DFT results

phonons at Γ and the response to a field (r2SCAN+rVV10) gives Zn2AuGaTe4 (space group I-42m, #121) (temperature: 600, bands: hse06, carriers: holes, doping: 19) a static relative permittivity supplied to AMSET of 13.0 and an effective polar optical phonon energy of 22 meV.

phonons at Γ and the response to a field (r2SCAN) predicts that Na3InO3 (space group P-1, #2) has a static relative permittivity supplied to AMSET of 7.6 and an effective polar optical phonon energy of 45 meV.

phonons at Γ and the response to a field (r2SCAN) gives CsAl(SeO4)2 (space group P-3) a static relative permittivity supplied to AMSET of 6.1 and an effective polar optical phonon energy of 36 meV.

phonons at Γ and the response to a field (r2SCAN+rVV10) gives Mg2HgTe3 (space group Imm2) (temperature: 600, bands: hse06, carriers: electrons, doping: 19) a static relative permittivity supplied to AMSET of 10.6 and an effective polar optical phonon energy of 16 meV.

phonons at Γ and the response to a field (r2SCAN+rVV10) predicts that KTlIn2Se4 (space group I422, #97) (temperature: 600, bands: hse06, carriers: electrons, doping: 19) has a static relative permittivity supplied to AMSET of 17.0 and an effective polar optical phonon energy of 13 meV.

phonons at Γ and the response to a field (r2SCAN+rVV10) gives BaYAgTe3 (space group Cmcm, #63) a static relative permittivity supplied to AMSET of 15.5 and an effective polar optical phonon energy of 18 meV.

phonons at Γ and the response to a field (r2SCAN) predicts that MgZn3Sb4 (space group P21) (temperature: 900, bands: hse06, carriers: holes, doping: 19) has a static relative permittivity supplied to AMSET of 25.6 and an effective polar optical phonon energy of 16 meV.